Calculations on the (001) surface plane of tellurium(IV) oxide (TeO2) in P2_1/m, #11 with r2SCAN+D4 yield a specific surface energy of 0.19 J m⁻².
With r2SCAN+U, we obtain for Ba2CoH6O6 in P2_1/c, #14 a ratio of bulk modulus to shear modulus of 2.12, a P-wave velocity VP of 4.00 km/s, a shear wave velocity of 2.15 km/s, an average sound velocity of 2.40 km/s, a ΘD of 325 K and a minimum lattice thermal conductivity of 0.96 W/(m K).
With r2SCAN+U, we obtain for Ba2Cr2CuF14Zn in C2/c, #15 an energy above hull (E_hull) of 17 meV/atom and a mass density of 4.94 g/cc.
Calculations on C18H15Cl6NO5 in P1, #1 with r2SCAN+rVV10 yield an electron effective mass at 6° from the a axis of 2.9 m_e, an effective electron mass along a direction 25° from [010] of 8.9 m_e and a me* at 18° from the ab-plane normal of 21 m_e.
With RPA+ on r2SCAN's orbitals, we obtain for diffusion of interstitial vanadium in polar orthorhombic hafnium dioxide (charge state +2, unpaired electrons: 3) (remark: r2SCAN's barrier changed by +0.32 eV from the smaller supercell to the larger, so it may not be converged in the cell's size; this method missed its lab check) an Em along [0 0 1] of 2.94 eV.
With r2SCAN, we obtain for Ba2ScPuO6 in Fm-3m a DOS effective mass md* of the conduction band of 11 m_e, an effective conduction band density of states (300 K) of 9.1e+20 per cm³, a gap to the next-higher conduction band in the same spin channel of 0.58 eV, an energy offset to the CBM of the other spin channel of 0.89 eV, a hole effective mass mh* of 4.9 m_e and a valence band DOS mass of 5.9 m_e.
With r2SCAN, we obtain for B6O18SnSr7 in R-3, #148 a calculated smallest valence-to-conduction band separation at the same k-point of 4.63 eV and a calculated electronic band gap Eg with SOC included of 4.58 eV.
With HSE06, we obtain for I3Rb2Tl in Immm, #71 ((001) plane strained biaxially by -1.5%) a lowest zone-center optical phonon frequency (negative if imaginary) of 27.42 cm-1.
Calculations on the Bi2GaLa7N2 (101) surface in I4/mmm, #139 (terminated by Bi over La) with r2SCAN+rVV10 yield a vacuum work function of 3.14 eV.
With HSE06 + spin-orbit coupling, we obtain for n-type conduction in MgO5Sn2 in Cmcm, #63 a maximum S²σ/τ at 300 K of 2.3 ×10¹⁰ W/(m K² s), a maximum S²σ/τ at 600 K of 6.3 ×10¹⁰ W/(m K² s) and a maximum S²σ/τ at 900 K of 11 ×10¹⁰ W/(m K² s).
With r2SCAN, we obtain for GaPSc4Se2 in P2/m, #10 an average QTAIM charge of Sc of 1.61 e, an average QTAIM charge of Ga of -1.74 e, an average QTAIM charge of P of -1.87 e and an average QTAIM charge of Se of -1.42 e.
With optB88-vdW, we obtain for reedmergnerite (BNaO8Si3) an incompressibility of 76 GPa. As measured, it has a bulk modulus of 69 GPa (reedmergnerite, single crystal, high-pressure X-ray diffraction).
Calculations on Ca12Cu5In in Immm, #71 with r2SCAN yield a ħω_p of 2.00 eV, a root mean square (RMS) electron velocity on the Fermi surface of 2.64 ×10⁵ m/s, a ρλ of 35.9 ×10⁻¹⁶ Ω m², a min. plasma freq. of 1.81 eV, a largest principal plasma frequency of 2.18 eV and a resistivity × MFP along the best axis of 31.7 ×10⁻¹⁶ Ω m².
Calculations on ordered TiGe0.5Si1.5 in Pmm2, #25 with HSE06 yield a calculated E_gap of 0.00 eV.
With r2SCAN, we obtain for Ti5MoMn6 in Immm a μ0M of 0.22 T and a degree of spin polarisation at the Fermi energy of -74 %.
With r2SCAN, we obtain for CuGe6Yb2 in C2/m, #12 a ħω_p of 2.56 eV, a root mean square (RMS) electron velocity on the Fermi surface of 3.09 ×10⁵ m/s, a ρλ of 25.6 ×10⁻¹⁶ Ω m², a min. plasma freq. of 1.99 eV, a largest principal plasma frequency of 2.98 eV and a resistivity × MFP along the best axis of 19.8 ×10⁻¹⁶ Ω m².
With r2SCAN, we obtain for Co2GaHf2 in P4/mbm, #127 a ΔHf of -0.36 eV per atom.
With r2SCAN+rVV10, we obtain for CsGdTe4 in P4/nbm a ΔHf of -1.13 eV per atom.
Calculations on a P-on-Si substitution (P_Si) in moskvinite KNa2O15Si6Y (8h position, fractional coordinates 0, 0.15, 0.72) with r2SCAN with HSE06 band edges yield an unpaired electron number in the q = +1 state of 0.00, an unpaired electron number in the q = 0 state of 1 and an unpaired electron number in the q = -1 state of 0.00.
With HSE06, we obtain for CuNiO2 in C2/m a calculated smallest valence-to-conduction band separation at the same k-point of 3.61 eV.
With r2SCAN, we obtain for chalcopyrite As2MgSn in I-42d, #122 a ΔHf of -0.42 eV per atom.
Calculations on NaCuTiSeS2 in Cmcm with r2SCAN yield a mean atomic volume of 19.2 Å³/atom.
Calculations on SeSiTa in P4/nmm, #129 with r2SCAN+rVV10 yield a principal EFG component Vzz at the Se site of -1.19 ×10²¹ V/m² and an EFG asymmetry parameter η at the Se site of 0.00.
Calculations on BiIn2IrO8 in Cmmm, #65 with r2SCAN yield a ΔHf of -1.29 eV per atom.
Calculations on a self-trapped electron in beta-SrCN2 in R-3m with r2SCAN (remark: no self-trapped carrier was found) yield a self-trapping energy of 0.00 eV.
With r2SCAN with HSE06 band edges, we obtain for PbTa on an a-HfO2 substrate (remark: a learned potential made the glass; doubtful) a ΦBp of 3.528 eV.
With HSE06 + spin-orbit coupling, we obtain for In0.3125Ga0.6875As0.5625Sb0.4375/InAs on InAs(001) a conduction band step from the first layer to the second layer of -0.331 eV, a valence band step from the second layer to the first layer of 0.416 eV, a calculated Eg(first layer) of 0.215 eV and a calculated Eg(second layer) of 0.300 eV.
Calculations on Ca2CoN2Ni in P4_2/mcm, #132 with r2SCAN yield a mass density of 4.25 g/cc, an E_hull (compound itself excluded from the hull) of 13 meV/atom, an E_coh of 4.58 eV per atom and a density of states at the Fermi energy of 0.28 per eV per atom.
With r2SCAN, we obtain for Al2GaTa in I4/mmm, #139 an ε1 at 633 nm of 31 and an imaginary part of the relative permittivity at 633 nm of 26.
With PBEsol+DMFT, we obtain for NiRu2Si2 in P3m1, #156 a largest lasting magnetic moment of any d shell in the paramagnetic regime of 0.419 μB, a largest unscreened (instantaneous) d-shell local moment of 1.563 μB and a quasiparticle mass enhancement of 1.398.
With HSE06, we obtain for a W-site vacancy complexed with a Mo-on-W substitution (V_W–Mo_W) in tungstenite (tungsten(IV) sulfide) in P6_3/mmc, #194 (remark: another spin is within 0.1 eV) a total magnetic moment in charge state -2 of 2 μB.
With optB86b-vdW, we obtain for CoMn4Ni4Pt in P4/m, #83 ((001) plane strained biaxially by +3%) (remark: not the ground state) a near-Fermi-level density of states (DOS, window half-width ≈ 0.2 eV) of 1.004 states/eV per atom, a spin polarization around the Fermi energy of 12.81 % and a largest on-site spin moment of 3.138 μB.